First-principles data

r²SCAN+rVV10 gives Rb3K3Te4Se2 (P-62m) a volume of the conventional unit cell (12 atoms) of 496.8 Å³.
DFT-PBEsol gives YAgSnPbS4 (P2/m) a volume of the conventional unit cell of 181.0 Å³ and a number of atoms in the cell of 8.
SOGGA predicts that tetragonal CaSn$_{2}$As (calcium tin arsenide) (P4/mmm) has a volume of the conventional unit cell (Z = 1) of 94.52 Å³ and a volume per atom of 23.63 Å³.
DFT-PBEsol gives orthorhombic In$_{2}$AlN$_{2}$As (Imm2) a volume of the conventional unit cell (Z = 2) of 205.0 Å³.
DFT-PBE gives orthorhombic Y-Sc-Nb compound Y$_{2}$ScNb (Pmm2) a volume of the conventional unit cell of 103.8 Å³ and a number of atoms in the cell of 4.
MACE-MPA-0 (machine-learned potential) predicts that monoclinic Ti$_{8}$ZnSb$_{2}$ (titanium zinc antimonide) (C2/m) has a volume of the conventional unit cell (Z = 2) of 386.9 Å³ and a volume per atom of 17.58 Å³.
DFT-r2SCAN gives CsCl-type FeCo a volume of the conventional unit cell (Z = 1) of 22.85 Å³.
r²SCAN+rVV10 predicts that trigonal TiSe$_{2}$ (titanium selenide) (P-31m) has a volume of the conventional unit cell of 194.4 Å³ and a number of atoms in the cell of 9.